With r2SCAN+rVV10, we obtain for Y5PtBi2 (Pnma, no. 62) an electronic DOS at the Fermi energy of 0.48 per eV per atom.